Simulation summary

## paraelectric tin selenohypodiphosphate (No. 14)
HSE06+D3 results
cell volume V (20 atoms): 478.6 Å³

## In$_{2}$GaAl$_{3}$As$_{6}$ (No. 156)
DFT-PBEsol results
cell volume V (12 atoms): 294.1 Å³
volume per atom: 24.50 Å³

## BiScS2 (P1)
r²SCAN+rVV10 results
cell volume V (8 atoms): 200.6 Å³

## 2H-SnS2 (P-3m1)
r²SCAN+rVV10 results
cell volume V (3 atoms): 69.24 Å³

## PbHgZn$_{2}$Se$_{4}$ (No. 156)
vdW-DF-cx results
cell volume V: 226.6 Å³
number of formula units Z: 1
volume per atom: 28.33 Å³

## TiRu$_{3}$O$_{8}$ (No. 71)
DFT-r2SCAN results
cell volume V (24 atoms): 252.1 Å³
volume per atom: 10.50 Å³

## Sr$_{2}$MnCoO$_{6}$ (No. 123)
DFT (LDA) results
cell volume V: 104.2 Å³
number of formula units Z: 1

## GaAl$_{2}$In$_{2}$BP$_{6}$ (No. 8)
PET-MAD-S 1.6+D3(BJ) (machine-learned potential) results
cell volume V: 482.6 Å³
number of atoms in the cell: 24
volume per atom: 20.11 Å³

## CsPbErCl$_{6}$ (No. 149)
r²SCAN+rVV10 results
cell volume V: 327.1 Å³
number of atoms in the cell: 9

## Ru$_{3}$Pd$_{3}$Al$_{5}$Ga (No. 35)
DFT-r2SCAN results
cell volume V: 328.8 Å³
number of formula units Z: 2

## β-quartz silica
DFT-PBEsol results
cell volume V: 123.7 Å³
number of formula units Z: 3

## Zn$_{2}$CuAg (No. 74)
optPBE-vdW results
cell volume V: 240.9 Å³
number of formula units Z: 4
volume per atom: 15.06 Å³